Computed values

Calculations on Sr2PdPt [P21/m] with r²SCAN yield an ε<sub>1</sub> at 633 nm of 0.86 and an ε<sub>2</sub> at 633 nm of 13.

With r²SCAN, we obtain for monoclinic BaF<sub>3</sub> [P2<sub>1</sub>/m, no. 11] an elastic shear modulus of 21.5 GPa, a Young's modulus E of 56.4 GPa, a Poisson's ratio (μ) of 0.31, a D<sub>calc</sub> of 5.23 g cm⁻³, a hydrostatic bulk modulus of 45.5 GPa and an A^U of 2.7.